At the r²SCAN level, trigonal K₂GeF₆ (evaluated at temperature T = 300 K) shows a wavenumber below which modes carry 50% of the heat in a polycrystal with 100 nm grains of 63 1/cm and a wavenumber below which modes carry 90% of the heat in a polycrystal with 100 nm grains of 345 1/cm.
According to r²SCAN + spin-orbit coupling, YCrWO₆ (space group P3̄1c) has a magnetic polarization J (spin only) of 0.32 T.
According to r²SCAN+rVV10, the Bi (011̄2)/monolayer PtSe₂ junction has an unrelaxed work of separation W_sep of 0.409 J/m^2, an interfacial separation d_int of 3.29 Å, a WF of the contact of 4.16 eV and a vacuum level with the sheet relative to that without it of 0.575 eV.
At the r²SCAN level, MgCuAl₄ (space group Cmcm) shows a plasma frequency of 6.03 eV, a v_F,rms of 8.62 ×10⁵ m/s, a ρλ of 12.6 ×10⁻¹⁶ Ω m², a minimum plasma energy ħω_p of 4.88 eV, a highest plasma frequency ω_p in any direction of 6.98 eV and a ρλ product along the best axis of 9.99 ×10⁻¹⁶ Ω m².
At the r²SCAN level, Sc₂Zn₃Al₃ (space group Pmmm) shows a volume-specific absorption cross-section σ_abs/V of a small sphere in H₂O (400–700 nm) of 15 μm²/μm³ and a volume-specific absorption cross-section σ_abs/V of a small sphere in H₂O (700–1350 nm) of 5.8 μm²/μm³.
At the r²SCAN level, Ca2LaNi (space group Cmcm) shows a number of interstitial electrons per formula unit of 0.16.
According to r²SCAN, LaIrPdGe₂ (space group P4/nmm) has a partial DOS of La 5d states at E_F per eV and La atom of 0.67, a partial DOS of La 4f states at E_F per eV and La atom of 0.076, a partial DOS of Ir 5d states at E_F per eV and Ir atom of 0.45, a partial DOS of Pd 4d states at E_F per eV and Pd atom of 0.32, a partial DOS of Ge 4s states at E_F per eV and Ge atom of 0.039 and a partial DOS of Ge 4p states at E_F per eV and Ge atom of 0.43.
At the r²SCAN+rVV10 level, BaTi₃Bi₄ (space group Fmmm) shows a λ at the reflectance dip of 440 nm and a reflectance at the dip of 41 %.
According to r²SCAN, CuSn4S8 (space group F-43m) has a bulk elastic modulus of 58 GPa.
At the r²SCAN+rVV10 level, melt-quenched amorphous Hf₂₈.₈Al₅.₅O₆₅.₈ (remark: a learned potential made the glass; this method failed its lab check; its conductivities tend to be low) shows a κ_AF at room temperature of 0.859 W/(m·K) and a thermal diffusivity a (T = 300 K) of 0.335 mm²/s.
According to r²SCAN, the 193Ir Mössbauer spectrum of MgIr₄B₄ (space group P4₂/nmc) has an Ir isomer shift relative to Ir metal of -0.34 mm/s.
At the r²SCAN+rVV10 level, Ba₂Ag₂SbP (space group P6̄m2) (evaluated at temperature T = 600 K) (remark: These force constants put the top of the spectrum at 240 cm⁻¹, where frozen waves give 228, so the fit is doubtful) shows a median mean free path of heat carriers of 8.3 nm, a median speed of heat-carrying phonons of 1.8 km s⁻¹ and a median phonon scattering time for heat-carrying modes of 4.7 ps.
At the r²SCAN level, B1 ScSe shows a heat of formation of -1.80 eV per atom.
According to r²SCAN+U, NaMn2Mo2O10H3 (space group C2/m) has a theoretical minimum direct band gap of 2.55 eV.
At the r²SCAN level, YCoH₄ (space group Cmcm) shows a largest sphere-integrated spin magnetic moment of 1.22 Bohr magnetons.
According to r²SCAN+rVV10, CH₆CaCl₃N₃ (space group Pnma) has a volume of 15.9 Å³/atom.
According to HSE06+D3, BaYAgTe₃ (space group Cmcm) has a heat of formation of -1.52 eV per atom.
At the r²SCAN+rVV10 level, C₁₂H₄₀As₂Mn₃N₈S₈ (space group P1̄) shows an elastic tensor component C24 of -0.3 GPa, an elastic tensor component C25 of -1.2 GPa, an elastic tensor component C26 of -0.6 GPa, an elastic tensor component C34 of -1.4 GPa, an elastic tensor component C35 of -1.3 GPa and an elastic tensor component C36 of 2.4 GPa.
At the r²SCAN with HSE06 band edges level, the P_Si defect in CaMg₃SiN₄ (space group I4₁/a) shows a free-to-bound emission linewidth at room temperature (hole capture in charge state 0) of 0.65 eV.
At the r²SCAN+rVV10 level, LiAuIn₂Te₄ (space group I4̄2m) shows an average partial charge on lithium by Bader partitioning of 0.87 e, an average partial charge on gold by Bader partitioning of -0.24 e, an average partial charge on indium by Bader partitioning of 0.83 e and an average partial charge on tellurium by Bader partitioning of -0.57 e.
At the r²SCAN+U level, Ni₂PdF₆ (space group P4₂/mnm) shows a bulk/shear modulus ratio of 3.92, a speed of sound (longitudinal) of 5.47 km s⁻¹, a sound velocity v_T (shear mode) of 2.39 km s⁻¹, a Debye velocity of 2.70 km s⁻¹, a Debye temperature of 350 K and a minimum lattice thermal conductivity of 1.1 W/(m·K).
At the r²SCAN level, a chemically disordered alloy of Mg₀.₈₇₅Zn₀.₁₂₅SiP₂ (space group I4̄2d) shows an avg. NN spacing (Mg–P) of 2.53 Å and an avg. NN spacing (Zn–P) of 2.42 Å.
According to r²SCAN, TiMnRuGa (space group F-43m) has a G of 52.5 GPa, a Young's modulus E of 141 GPa, a lateral contraction ratio ν of 0.34, a mass density of 8.11 g/cm3, a modulus of hydrostatic compression of 146 GPa and an elastic anisotropy index Aᵁ of 6.2.
According to HSE06, BeMnSiO₄(OH) (space group P2₁/c) has a theoretical minimum direct band gap of 3.84 eV.